LiMnAlO4 (Imma) | HSE06 hybrid DFT | calculated band gap E_g 3.93 eV
SmYbSe3 (samarium ytterbium selenide) (Cmcm, #63) | r2SCAN+rVV10 | N(E_F) with SOC 0.49 per eV per atom